Simulation summary

Within TM, tetragonal Ti$_3$TaRu$_3$Co (No. 99) is found to have a calculated band gap of 0.0 eV. Within DFT-HSE06, tetragonal MgIn$_2$S$_4$ (No. 111) (using the MgIn$_2$Se$_4$ cell parameters) is found to have a calculated band gap of 2.4 eV. tetragonal GeSi$_5$ (No. 119) (under an applied pressure of 3 GPa) was studied in PET-OMat-S (machine-learned potential), where its volume equals 20 Å³/atom. monoclinic BaFe$_2$F$_7$ (No. 14) was studied in DFT-HSE06, where its calculated band gap equals 1.5 eV. hexagonal YMg$_3$Ag$_2$ (No. 191) was studied in DFT-r2SCAN, where its formation energy equals -0.2 eV/atom. Within DFT-r2SCAN, rhombohedral V$_2$InC (No. 166) is found to have a states at the Fermi level of 0.55 per eV per atom. GaHf4S8 (R-3m) was studied in DFT-r2SCAN, where its interband ε2 (3 eV) equals 14 and its interband ε2 (5 eV) equals 4.9. Within DFT-HSE06, F$_{O}$ in tetragonal K$_5$AgO$_2$S (No. 123) is found to have a transition level above valence band (+1/0) of 2.25 eV, a transition level below conduction band (+1/0) of 0.69 eV, a transition level above valence band (0/-1) of 2.69 eV and a transition level below conduction band (0/-1) of 0.24 eV. Within r²SCAN+rVV10, monoclinic Na$_3$SmTm$_2$Se$_6$ (No. 12) is found to have a distance to the next valence band of 0.00 eV. Within r²SCAN+rVV10, K2IBr (R-3m) is found to have a vibrational free energy (50 K) of 14 meV/atom, a vibrational free energy (100 K) of 5 meV/atom, a vibrational free energy (200 K) of -28 meV/atom, a vibrational free energy (298 K) of -73 meV/atom, a vibrational free energy (600 K) of -257 meV/atom and a vibrational free energy (1000 K) of -560 meV/atom. orthorhombic HfIrPt (No. 63) was studied in DFT-r2SCAN, where its colour CIELAB (L*) equals 79, its colour CIELAB (a*) equals 0.00, its colour CIELAB (b*) equals 2 and its colour CIELAB (C*) equals 2. Within DFT-r2SCAN, the (102) juangodoyite Na$_2$Cu(CO$_3$)$_2$ surface (No. 14) (outermost layer NaO, subsurface O) is found to have a moment within spheres of topmost atoms (Cu) of 0.62 μB. monoclinic Ag$_8$Ga$_2$Al$_3$ (No. 12) was studied in DFT-r2SCAN, where its unscreened plasma energy of free electrons equals 4.75 eV, its least unscreened plasma energy over polarisations equals 4.46 eV, its lowest plasmon equals 10.68 eV, its plasmonic quality −ε1/ε2 at 633 nm equals 0.40, its sunlight absorbed by an opaque piece equals 31 % and its daylight through a 10 nm film equals 18 %. monoclinic Ba$_8$In$_2$Bi (No. 12) was studied in DFT-r2SCAN, where its site moments (In) equals -0.09 μB and its site moments (Bi) equals -0.04 μB. Within SevenNet-0 (machine-learned potential), neutral Ti$_{i}$ in cubic Mg$_7$TiH$_{16}$ (No. 225) (24-atom host supercell, chemical potentials taken from the elemental phases) is found to have a formation energy of 1.1 eV. Within DFT-r2SCAN, tetragonal Ba$_4$Sr$_3$Mg (No. 123) is found to have a field gradient's asymmetry (Mg) of 0.00. Within DFT-r2SCAN, neutral V$_{Y}$ in monoclinic SrY$_2$F$_8$ (No. 12) (Y-rich regime) is found to have a formation energy of 20.1 eV. Within r²SCAN+rVV10, triclinic AgBi$_2$F$_{12}$ (No. 2) is found to have a highest mode slope of 3.3 cm-1/GPa, a highest mode Gruneisen parameter of 0.13, a least Gruneisen parameter of modes from 50 cm-1 of -0.1 and a bulk modulus of 23 GPa. V$_{Zn}$ in tetragonal Zn$_3$BeTe$_4$ (No. 121) (2a position (0, 0, 0), optimal growth conditions for forming this defect) was studied in r²SCAN+rVV10 with HSE06 band edges, where its formation energy with Fermi level in mid gap equals -0.15 eV. rhombohedral Ta$_{12}$V (No. 166) was studied in DFT-r2SCAN, where its states at the Fermi level per eV per atom of its element (Ta 5d) equals 0.60 and its states at the Fermi level per eV per atom of its element (V 3d) equals 0.96. Within DFT-r2SCAN, tetragonal SrGeO$_4$H$_2$ (No. 122) (remark: has imaginary modes; without LO-TO splitting) is found to have a highest zone-center phonon frequency of 1415 cm-1. A sheet of In2SeS (P63mc) (1 layer) was studied in r²SCAN+D3(BJ)-ATM+SOC (remark: doubtful), where its surface ionization energy equals 6.5 eV. chalcopyrite CuGaS$_2$ was studied in DFT-r2SCAN, where its Frohlich binding (hole) equals 20 meV and its Frohlich binding (electron) equals 10 meV. Within DFT-r2SCAN, orthorhombic Sc$_2$ZrCu$_3$Al$_3$ (No. 38) is found to have a plasma frequency of 3.17 eV, a rms Fermi velocity of 3.58 ×10⁵ m/s, a resistivity times mean free path of 18.6 ×10⁻¹⁶ Ω m², a lowest plasma frequency of 2.33 eV, a highest plasma frequency of 4.31 eV and a resistivity times mean free path along best axis of 10.3 ×10⁻¹⁶ Ω m². orthorhombic LaWMoSi$_2$C (No. 47) was studied in DFT-r2SCAN, where its formation energy equals -0.5 eV/atom. trigonal BaGeIrO$_6$ (No. 149) (600 K) was studied in DFT-r2SCAN, where its frequency below which heat is carried (50%) equals 60 cm-1 and its frequency below which heat is carried (90%) equals 173 cm-1. rhombohedral CdNSe$_3$ (No. 148) was studied in HSE06+D3(BJ), where its lowest optical phonon at the zone centre (negative if imaginary) equals 53.51 cm⁻¹. rhombohedral Ti$_4$Ni$_3$Rh (No. 166) was studied in DFT-r2SCAN, where its magnetisation equals 0.17 T and its spin polarisation at Fermi level equals 37 %. Within phonons at Γ and the response to a field (r²SCAN), tetragonal Ba$_2$AgInO$_4$ (No. 123) is found to have a static permittivity, as AMSET was given it of 19.6 and a polar phonon's effective energy of 38 meV. Within DFT-r2SCAN, orthorhombic Sr$_2$Pd$_5$Ag$_5$ (No. 47) is found to have a resistivity times mean free path along worst axis of 25.2 ×10⁻¹⁶ Ω m². Within optB88-vdW, hexagonal NbTe (No. 187) is found to have a density of states within about 0.2 eV of the Fermi level of 0.766 states/eV per atom and a mean Fermi velocity of 4.065 10⁵ m/s. Within DFT-r2SCAN, the (101) surface of LiGe (I41/a) (ending in half a plane of Li over Li, Ge and Ge) is found to have a work function of 3.8 eV.